Calculated properties

formula & space group & functional & result \\
\hline
Cd$_3$GeN & Pm$\bar{3}$m, #221 & TM & unit cell volume (5 atoms) 93.45 Å³; volume per atom 18.69 Å³ \\
alpha-CrPO4-type SrCo$_2$FeP$_3$O$_{12}$ & - & r2SCAN+U & unit cell volume (Z = 4) 909.7 Å³ \\
ordered CdTe$_{0.25}$S$_{0.5}$Se$_{0.25}$ & Cm, #8 & OFR2 & unit cell volume 446.6 Å³; number of atoms in the cell 16 \\
Ga$_2$In$_2$BAs$_5$ & Cm, #8 & DFT-PBEsol & unit cell volume (20 atoms) 450.2 Å³ \\
Ag$_3$Pt$_2$ & I4/mmm, #139 & DFT-PBEsol & unit cell volume (10 atoms) 158.5 Å³; volume per atom 15.85 Å³ \\
La16Ni7VO24F16 & P1 & r2SCAN+U & unit cell volume 865.3 Å³; number of formula units Z 1 \\
ZnPt$_2$W & P4/mmm, #123 & DFT-r2SCAN & unit cell volume 59.12 Å³; number of atoms in the cell 4 \\
Ti$_2$BAs & Cmcm, #63 & DFT-r2SCAN & unit cell volume 229.2 Å³; number of formula units Z 4 \\
MgZnO2 & P3m1 & revPBE & unit cell volume (4 atoms) 50.70 Å³ \\
Al$_4$GaInN$_6$ & Cm, #8 & DFT-PBEsol & unit cell volume (24 atoms) 272.6 Å³; volume per atom 11.36 Å³ \\
Pr$_2$SiO$_4$Te & P2$_1$/c, #14 & DFT-r2SCAN & unit cell volume 568.0 Å³; number of atoms in the cell 32 \\
Nb$_4$N$_4$SO$_3$ & P1, #1 & DFT-r2SCAN & unit cell volume 140.6 Å³; number of formula units Z 1 \\
Ag$_5$ZrO$_3$ & P31m, #157 & vdW-DF2 & unit cell volume 158.3 Å³; number of formula units Z 1 \\
Zn$_2$HgMgSe$_4$ & I$\bar{4}$2m, #121 & DFT-r2SCAN & unit cell volume 402.5 Å³; number of formula units Z 2 \\
ordered Mg$_{0.25}$Cd$_{0.25}$Hg$_{0.5}$S & R3m, #160 & PET-MAD-S 1.6+D3(BJ) (machine-learned potential) & unit cell volume (hexagonal axes) 592.3 Å³; number of atoms in the cell 24 \\
GeO2 & Pa-3 & DFT-r2SCAN & unit cell volume 103.4 Å³; number of atoms in the cell 12 \\
Bi$_2$Sb$_2$SeTe$_5$ & Cm, #8 & SevenNet-l3i5+D3(BJ) (machine-learned potential) & unit cell volume 630.7 Å³; number of formula units Z 2; volume per atom 31.54 Å³ \\
BiYSSe$_2$ & R3m, #160 & PET-OMat-S+D3(BJ) (machine-learned potential) & unit cell volume (hexagonal axes, Z = 3) 403.1 Å³ \\
Rb3Y2US6 & C2/m & r2SCAN+rVV10 & unit cell volume (Z = 2) 662.6 Å³ \\
Ge5Sn2C5 & Pm & DFT-r2SCAN & unit cell volume 189.7 Å³; number of formula units Z 1; volume per atom 15.81 Å³ \\
K$_2$PtC$_4$N$_4$ & Pccn, #56 & DFT-r2SCAN & unit cell volume (Z = 4) 872.1 Å³ \\
Rh$_9$V$_2$Ti & P$\bar{3}$m1, #164 & DFT-r2SCAN & unit cell volume 163.1 Å³; number of atoms in the cell 12 \\
Li$_2$NaN$_9$ & C2/m, #12 & DFT-r2SCAN & unit cell volume 283.3 Å³; number of atoms in the cell 24 \\
Au2Mn & C2/m & DFT-r2SCAN & unit cell volume 100.4 Å³; number of atoms in the cell 6 \\